tetragonal Nb₂CuZn (P4/mmm) | r²SCAN | interband part of Im ε(ω) at a photon energy of 0.5 eV: 74 | interband part of Im ε(ω) at a photon energy of 0.75 eV: 40 | interband part of Im ε(ω) at a photon energy of 1 eV: 23 | interband part of Im ε(ω) at a photon energy of 1.25 eV: 17 | interband part of Im ε(ω) at a photon energy of 1.5 eV: 15 | interband part of Im ε(ω) at a photon energy of 2 eV: 18
rhombohedral Cu₆In (R3̄) | r²SCAN | interband part of Im ε(ω) at a photon energy of 3 eV: 7.5 | interband part of Im ε(ω) at a photon energy of 5 eV: 6.7
Sc2Fe3Co (P63/mmc) | r²SCAN | interband part of Im ε(ω) at a photon energy of 0.5 eV: 48 | interband part of Im ε(ω) at a photon energy of 0.75 eV: 63 | interband part of Im ε(ω) at a photon energy of 1 eV: 42 | interband part of Im ε(ω) at a photon energy of 1.25 eV: 39 | interband part of Im ε(ω) at a photon energy of 1.5 eV: 34 | interband part of Im ε(ω) at a photon energy of 2 eV: 18
CsCl-type SmZn | r²SCAN | interband part of Im ε(ω) at a photon energy of 0.5 eV: 25 | interband part of Im ε(ω) at a photon energy of 0.75 eV: 20 | interband part of Im ε(ω) at a photon energy of 1 eV: 20 | interband part of Im ε(ω) at a photon energy of 1.25 eV: 28 | interband part of Im ε(ω) at a photon energy of 1.5 eV: 29 | interband part of Im ε(ω) at a photon energy of 2 eV: 20
orthorhombic HoNiAl₂ (Cmcm) | r²SCAN | interband part of Im ε(ω) at a photon energy of 3 eV: 11 | interband part of Im ε(ω) at a photon energy of 5 eV: 9.3
ScHf2Zr3 (P-62m) | r²SCAN | interband part of Im ε(ω) at a photon energy of 3 eV: 17 | interband part of Im ε(ω) at a photon energy of 5 eV: 7.4
monoclinic ZrPdSi (P2₁/m) | r²SCAN | interband part of Im ε(ω) at a photon energy of 0.5 eV: 24 | interband part of Im ε(ω) at a photon energy of 0.75 eV: 23 | interband part of Im ε(ω) at a photon energy of 1 eV: 21 | interband part of Im ε(ω) at a photon energy of 1.25 eV: 22 | interband part of Im ε(ω) at a photon energy of 1.5 eV: 26 | interband part of Im ε(ω) at a photon energy of 2 eV: 26
In5Sn (C2/m) | r²SCAN | interband part of Im ε(ω) at a photon energy of 0.5 eV: 85 | interband part of Im ε(ω) at a photon energy of 0.75 eV: 36 | interband part of Im ε(ω) at a photon energy of 1 eV: 26 | interband part of Im ε(ω) at a photon energy of 1.25 eV: 24 | interband part of Im ε(ω) at a photon energy of 1.5 eV: 29 | interband part of Im ε(ω) at a photon energy of 2 eV: 27
Ru2RhPt (P4mm) | r²SCAN | interband part of Im ε(ω) at a photon energy of 3 eV: 20 | interband part of Im ε(ω) at a photon energy of 5 eV: 4.6
PdSnAs2 (C2/m) | r²SCAN | interband part of Im ε(ω) at a photon energy of 0.5 eV: 27 | interband part of Im ε(ω) at a photon energy of 0.75 eV: 23 | interband part of Im ε(ω) at a photon energy of 1 eV: 24 | interband part of Im ε(ω) at a photon energy of 1.25 eV: 36 | interband part of Im ε(ω) at a photon energy of 1.5 eV: 31 | interband part of Im ε(ω) at a photon energy of 2 eV: 24
CeNi2 (Fd-3m) | r²SCAN | interband part of Im ε(ω) at a photon energy of 0.5 eV: 68 | interband part of Im ε(ω) at a photon energy of 0.75 eV: 82 | interband part of Im ε(ω) at a photon energy of 1 eV: 76 | interband part of Im ε(ω) at a photon energy of 1.25 eV: 35 | interband part of Im ε(ω) at a photon energy of 1.5 eV: 31 | interband part of Im ε(ω) at a photon energy of 2 eV: 38
tetragonal YMg₄Ag₅ (P4/mmm) | r²SCAN | interband part of Im ε(ω) at a photon energy of 3 eV: 5.3 | interband part of Im ε(ω) at a photon energy of 5 eV: 3.2